Simulation summary

formula	symmetry	method	result	measured
cubic Cs2SrCaI6	Fm-3m	r2SCAN+rVV10 shifted to the HSE06 gap	n∞ 1.82; electronic contribution to the dielectric constant 3.33; RI at 589 nm 1.87; reciprocal dispersive power 23; direct optical absorption onset E_onset at 1 μm⁻¹ 5.01 eV; theoretical energy difference ΔE (absorption onset minus band gap) 0.28 eV	-
monoclinic Ca4Se3S	P2/c	r2SCAN+rVV10 shifted to the HSE06 gap	n∞ 2.22; electronic contribution to the dielectric constant 4.94; RI at 589 nm 2.32; zero-frequency electronic birefringence Δn(0) 0.000; Δn(589 nm) 0.000; reciprocal dispersive power 16	-
orthorhombic TlSn2SbO8	Cmmm	r2SCAN shifted to the HSE06 gap	n∞ 2.04; electronic contribution to the dielectric constant 4.16; RI at 589 nm 2.11; zero-frequency electronic birefringence Δn(0) 0.089; Δn(589 nm) 0.080; direct optical absorption onset E_onset at 1 μm⁻¹ 2.84 eV	-
C26H28Cl2CuN4Se4	P-1	r2SCAN+rVV10 shifted to the HSE06 gap	n∞ 1.82; electronic contribution to the dielectric constant 3.32; RI at 589 nm 1.87; zero-frequency electronic birefringence Δn(0) 0.185; Δn(589 nm) 0.204; reciprocal dispersive power 23	-
monoclinic C14H14AgClN4O6	C2/c	r2SCAN+rVV10 shifted to the HSE06 gap	n∞ 1.77; electronic contribution to the dielectric constant 3.15; RI at 589 nm 1.82; zero-frequency electronic birefringence Δn(0) 0.250; Δn(589 nm) 0.283; reciprocal dispersive power 25	-
BaCa(OH)2Cl2	P3m1	r2SCAN shifted to the HSE06 gap	n∞ 1.66; electronic contribution to the dielectric constant 2.76; RI at 589 nm 1.68; zero-frequency electronic birefringence Δn(0) 0.006; Δn(589 nm) 0.008; reciprocal dispersive power 50	-
orthorhombic CuInSeS	I212121	r2SCAN shifted to the HSE06 gap	n∞ 2.89; electronic contribution to the dielectric constant 8.36; RI at 589 nm 3.00; zero-frequency electronic birefringence Δn(0) 0.067; Δn(589 nm) 0.095; direct optical absorption onset E_onset at 1 μm⁻¹ 1.02 eV	-
LaPO4	Pnma	r2SCAN shifted to the HSE06 gap	n∞ 1.68; electronic contribution to the dielectric constant 2.83; RI at 589 nm 1.70; zero-frequency electronic birefringence Δn(0) 0.021; Δn(589 nm) 0.021; reciprocal dispersive power 65	LaPO4 (monazite, P21/c): refractive index 1.785 (at 589 nm, least principal value)
trigonal CsRb2Bi2Cl9	P-3m1	r2SCAN+rVV10 shifted to the HSE06 gap	n∞ 1.90; electronic contribution to the dielectric constant 3.61; RI at 589 nm 1.97; zero-frequency electronic birefringence Δn(0) 0.011; Δn(589 nm) 0.013; reciprocal dispersive power 16	-
PbCo(SeO3)2	Pna21	r2SCAN+U shifted to the HSE06 gap	n∞ 2.06; electronic contribution to the dielectric constant 4.23; RI at 589 nm 2.11; zero-frequency electronic birefringence Δn(0) 0.107; Δn(589 nm) 0.116; reciprocal dispersive power 27	-
orthorhombic K2Li4SbP	Pmm2	r2SCAN shifted to the HSE06 gap	n∞ 2.41; electronic contribution to the dielectric constant 5.82; RI at 589 nm 2.84; zero-frequency electronic birefringence Δn(0) 0.057; Δn(589 nm) 0.281; direct optical absorption onset E_onset at 1 μm⁻¹ 2.10 eV	-
Ag3Br5	P-1	r2SCAN+rVV10 shifted to the HSE06 gap	n∞ 2.60; electronic contribution to the dielectric constant 6.74; zero-frequency electronic birefringence Δn(0) 1.451; Δn(589 nm) 3.330; direct optical absorption onset E_onset at 1 μm⁻¹ 1.69 eV	-
tetragonal HgBeSe2	I-42d	r2SCAN shifted to the HSE06 gap	n∞ 2.73; electronic contribution to the dielectric constant 7.48; RI at 589 nm 3.12; zero-frequency electronic birefringence Δn(0) 0.175; Δn(589 nm) 0.274; direct optical absorption onset E_onset at 1 μm⁻¹ 1.97 eV	-
rhombohedral RhTe6Br3	R-3c	r2SCAN+rVV10 shifted to the HSE06 gap	n∞ 3.40; electronic contribution to the dielectric constant 11.5; RI at 589 nm 4.67; zero-frequency electronic birefringence Δn(0) 0.266; Δn(589 nm) 0.320; direct optical absorption onset E_onset at 1 μm⁻¹ 1.91 eV	-
trigonal Rb3SrCa2Cl9	P-3m1	r2SCAN+rVV10 shifted to the HSE06 gap	n∞ 1.60; electronic contribution to the dielectric constant 2.58; RI at 589 nm 1.62; zero-frequency electronic birefringence Δn(0) 0.001; Δn(589 nm) 0.002; reciprocal dispersive power 46	-
monoclinic U2Se3S	C2/m	r2SCAN+rVV10 shifted to the HSE06 gap	n∞ 2.82; electronic contribution to the dielectric constant 7.96; RI at 589 nm 3.71; zero-frequency electronic birefringence Δn(0) 0.403; Δn(589 nm) 1.533; direct optical absorption onset E_onset at 1 μm⁻¹ 2.06 eV	-
NaGdSe2	R-3m	r2SCAN+rVV10 shifted to the HSE06 gap	n∞ 2.40; electronic contribution to the dielectric constant 5.75; RI at 589 nm 2.57; zero-frequency electronic birefringence Δn(0) 0.141; Δn(589 nm) 0.199; direct optical absorption onset E_onset at 1 μm⁻¹ 3.04 eV	-
Sr3SnSe4	P4/mmm	r2SCAN+rVV10 shifted to the HSE06 gap	n∞ 2.92; electronic contribution to the dielectric constant 8.51; RI at 589 nm 3.44; zero-frequency electronic birefringence Δn(0) 0.541; Δn(589 nm) 0.992; direct optical absorption onset E_onset at 1 μm⁻¹ 1.02 eV	-
triclinic Mn2Sb3O5I3	P-1	r2SCAN+U+rVV10 shifted to the HSE06 gap	n∞ 2.26; electronic contribution to the dielectric constant 5.09; RI at 589 nm 2.39; zero-frequency electronic birefringence Δn(0) 0.186; Δn(589 nm) 0.268; reciprocal dispersive power 11	-
ZnSb2F8	C2/m	r2SCAN+rVV10 shifted to the HSE06 gap	n∞ 1.69; electronic contribution to the dielectric constant 2.85; RI at 589 nm 1.71; zero-frequency electronic birefringence Δn(0) 0.074; Δn(589 nm) 0.080; reciprocal dispersive power 37	-
h-MnInO3	P63cm	r2SCAN+U shifted to the HSE06 gap	n∞ 2.15; electronic contribution to the dielectric constant 4.63; RI at 589 nm 2.28; zero-frequency electronic birefringence Δn(0) 0.106; Δn(589 nm) 0.063; direct optical absorption onset E_onset at 1 μm⁻¹ 2.50 eV	-
K3La(AsO4)2	P21	r2SCAN shifted to the HSE06 gap	n∞ 1.70; electronic contribution to the dielectric constant 2.88; RI at 589 nm 1.71; zero-frequency electronic birefringence Δn(0) 0.007; Δn(589 nm) 0.007; reciprocal dispersive power 53	-
monoclinic Ga2TeSe2	Cc	r2SCAN+rVV10 shifted to the HSE06 gap	n∞ 2.90; electronic contribution to the dielectric constant 8.38; RI at 589 nm 3.28; zero-frequency electronic birefringence Δn(0) 0.188; Δn(589 nm) 0.255; direct optical absorption onset E_onset at 1 μm⁻¹ 1.25 eV	-
γ-CaSO4	P6222	r2SCAN shifted to the HSE06 gap	n∞ 1.55; electronic contribution to the dielectric constant 2.41; RI at 589 nm 1.56; zero-frequency electronic birefringence Δn(0) 0.036; Δn(589 nm) 0.038; reciprocal dispersive power 77	refractive index 1.505 (soluble anhydrite); CaSO4 (anhydrite, Cmcm): electronic permittivity 2.5 (polycrystal, at optical frequencies), size of the birefringence 0.043 (single crystal, at 589 nm, maximum birefringence)